First-principles data

Q: What does DFT-r2SCAN give for orthorhombic CuGe2P3 in Imm2?
A: The conventional cell volume (Z = 2) is 229.3 Å³.

Q: What does DFT-r2SCAN give for Zn15In in P-6m2?
A: The unit cell volume is 248.5 Å³ and the number of formula units Z is 1.

Q: What does r2SCAN+rVV10 give for trigonal La2SiF2 in P-3m1?
A: The unit cell volume (5 atoms) is 110.4 Å³.

Q: What does DFT-r2SCAN give for tetragonal Cs2TaOF5 in I4mm?
A: The unit cell volume (18 atoms) is 391.4 Å³.

Q: What does DFT-PBEsol give for tetragonal Cs2BeO2 in I4/mmm?
A: The unit-cell volume is 236.1 Å³ and the number of formula units Z is 2.

Q: What does DFT (LDA) give for SrMg3 in P63/mmc?
A: The unit cell volume (Z = 2) is 222.5 Å³.

Task: estimate the DFT-r2SCAN result for TlCuFe2Se2S2 in Pm.
Answer: conventional cell volume 399.8 Å³, number of atoms in the cell 16 and volume per atom 24.99 Å³

Q: What does PET-MAD-S 1.6 (machine-learned potential) give for tetragonal ordered Ba0.5Sr0.5Mo0.5W0.5O4 in I-4m2?
A: The unit cell volume (24 atoms) is 432.7 Å³ and the volume per atom is 18.03 Å³.